Task: estimate the r2SCAN result for Ti2Mn2Pd3Bi (space group P4/nmm).
Answer: unit cell volume (16 atoms) 297.0 Å³

Task: estimate the PBEsol result for Ir5CoAl4 (space group P4/mmm).
Answer: cell volume V 132.0 Å³, number of formula units Z 1 and volume per atom 13.20 Å³

Q: What does GFN1-xTB (tight binding) give for zincblende boron arsenide?
A: The unit-cell volume (Z = 4) is 104.5 Å³.

Task: estimate the PBE result for Cs4Au3Br (space group Im-3m).
Answer: unit cell volume 673.1 Å³, number of formula units Z 2 and volume per atom 42.07 Å³

Task: estimate the r2SCAN result for Pt15AlSn4 (space group P4/mmm).
Answer: unit-cell volume 319.8 Å³ and number of formula units Z 1

Q: What does r2SCAN give for KLuFeS3 (space group Cm)?
A: The unit cell volume (96 atoms) is 2354 Å³.

Q: What does r2SCAN give for SO2 (space group Ama2) (remark: doubtful: it relaxed to a cell whose proportions differ from the given one's by over 8%)?
A: The unit cell volume is 164.9 Å³ and the number of formula units Z is 4.

Task: estimate the r2SCAN result for Ag2CrSi (space group P4/nmm).
Answer: unit-cell volume (Z = 20) 1172 Å³